Compound & Space group & experimental value & Theory & Remark & E$_{f}$ [eV atom⁻¹] \\
\hline
V$_{2}$Pd$_{9}$Pt & P4/mmm, #123 & - & r²SCAN & - & -0.21 \\
KAl$_{3}$Si & I4mm, #107 & - & r²SCAN & - & -0.03 \\
Mn$_{4}$Co$_{3}$Ni & I4/mmm, #139 & - & HSE06 & doubtful: it includes the strain energy of another functional's geometry & -0.07 \\
Ni$_{2}$N$_{3}$O$_{3}$F$_{7}$ & P1, #1 & - & r²SCAN+rVV10 & - & -1.19 \\
tetragonal zinc phosphide & - & formation enthalpy -0.34271 eV/atom (298 K) & r²SCAN & - & -0.27 \\
CmAtO$_{5}$ & C2/c, #15 & - & r²SCAN & - & -1.33 \\
Pd$_{12}$ZnAl$_{3}$ & P4/mmm, #123 & - & r²SCAN & - & -0.53 \\
AgAlP$_{2}$S$_{6}$ & P$\bar{3}$1c, #163 & - & HSE06+D3 & - & -0.53 \\
SrCu3Ga2 & Cmcm & - & r²SCAN & - & -0.26 \\
tetragonal WSi2 & I4/mmm & formation enthalpy -22.2 kcal/mol (298 K, listed as formation energy) & SCAN & - & -0.28 \\
C10H6Cl2AuI4N2 & P-1 & - & vdW-DF2 & doubtful: it includes the strain energy of another functional's geometry & -0.08 \\
CrH2F2 & C2/m & - & r²SCAN+U+rVV10 & - & -1.55 \\